{"formula": "ordered Zn0.75Cd0.25Se", "sg": "Cm", "xc": "GGA-PBEsol", "density [g/cm³]": 5.446, "mean distance to the nearest neighbour [Å]": 2.465, "lattice constant a [Å]": 15.07, "lattice constant b [Å]": 4.052, "lattice constant c [Å]": 7.039, "β of the conventional cell [°]": 117.7}